{"formula": "Cu3 Mn1 O4", "sg": "Cmmm, #65", "xc": "r²SCAN", "remark": "another spin order may be lower", "total magnetic moment [μB per formula unit]": 1.00}
{"formula": "vacancy-ordered double perovskite cesium tin(IV) bromide", "sg": "Fm-3m, #225", "xc": "rev-vdW-DF2", "total magnetic moment [μB per formula unit]": 0.00}